DFT results

When Ca5GaBi6 (space group #12) is calculated with r²SCAN+rVV10, the interband contribution to ε2 at 0.5 eV is 65, the interband contribution to ε2 at 0.75 eV is 30, the interband contribution to ε2 at 1 eV is 22, the interband contribution to ε2 at 1.25 eV is 15, the interband contribution to ε2 at 1.5 eV is 12 and the interband contribution to ε2 at 2 eV is 13.
When NiIr5Ga6 (space group #10) is calculated with r2SCAN meta-GGA, the interband contribution to ε2 at 0.5 eV is 65, the interband contribution to ε2 at 0.75 eV is 41, the interband contribution to ε2 at 1 eV is 28, the interband contribution to ε2 at 1.25 eV is 18, the interband contribution to ε2 at 1.5 eV is 16 and the interband contribution to ε2 at 2 eV is 14.